Computed values

Task: estimate the r2SCAN meta-GGA result for a Mg₄P₆Rh₇(100) slab (space group Im3̄m) (Mg₄Rh₂-terminated, with P beneath and, on the other side, P-terminated, with Rh₅P₄ beneath).
Answer: γ_avg 1.57 J/m² and tensile surface stress averaged over both faces and all in-plane directions 2.2 N/m

Task: estimate the r2SCAN meta-GGA result for a GeLaPRu₂(101) slab (space group I4mm) (P-terminated, with Ru beneath and, on the other side, Ge-terminated, with Ru beneath).
Answer: γ_avg 1.76 J/m² and tensile surface stress averaged over both faces and all in-plane directions 2.1 N/m